Formula, Symmetry, Theory, Remark, Result
ZrOS, P213, DFT (PBE), -, G-modulus 52.3 GPa; Young's modulus 139 GPa
hexagonal VWN2, P-6m2, PET-OMAD-S (machine-learned potential), without LO-TO splitting, highest optical phonon frequency at Γ 595 cm^-1